CaBe2N2 (I4/mcm) by PBEsol (remark: without LO-TO splitting) → top optical phonon 1113 cm⁻¹
PNH3I3 (Cm) by optB86b-vdW → net moment 0.0 μB per atom
Sr₂CrSbO₆ (#12) by r2SCAN+U → density 6.03 g/cm³
HfTa2Ge6 (C222) by SevenNet-l3i5 (machine-learned potential) → lowest optical phonon at the zone centre (negative if imaginary) 96.15 cm⁻¹